First-principles data

[r²SCAN] Pt₂MgCa₂Ge₃ (Cm): unit-cell volume (16 atoms) = 310.7 Å³, volume per atom = 19.42 Å³
[r²SCAN] hexagonal close-packed Tc: unit-cell volume = 28.35 Å³, number of atoms in the cell = 2, volume per atom = 14.18 Å³
[GGA-PBEsol] Hf₃YN₄ (Cmmm): unit-cell volume = 191.7 Å³, number of atoms in the cell = 16
[r²SCAN] Fe₃TiZr₂ (R3̄m) (remark: doubtful): unit-cell volume (hexagonal axes, Z = 3) = 285.2 Å³
[GGA-PBEsol] NbTaN₂ (P6̄m2): unit-cell volume = 42.61 Å³, number of formula units Z = 1
[GGA-PBEsol] TiHfSi₄ (F222): unit-cell volume = 358.0 Å³, number of formula units Z = 4, volume per atom = 14.92 Å³
[HSE12s] GaAgCa₂ (Fm3̄m): unit-cell volume (16 atoms) = 412.7 Å³
[GFN1-xTB (tight binding)] VMo₃S₈ (P6₃/mmc) (remark: doubtful: it relaxed to a cell whose proportions differ from the given one's by over 8%): unit-cell volume (24 atoms) = 408.5 Å³, volume per atom = 17.02 Å³
[DFT-LDA] GaCu₂PSe₄ (I4̄2m): unit-cell volume = 345.7 Å³, number of formula units Z = 2
[WC] Sn₄SrBa (P2/m): unit-cell volume = 201.4 Å³, number of formula units Z = 1
[HSE] MgTiN2 (R-3m): unit-cell volume (hexagonal axes, 12 atoms) = 116.2 Å³
[GGA-PBEsol] half-Heusler PtDySb: unit-cell volume (12 atoms) = 279.2 Å³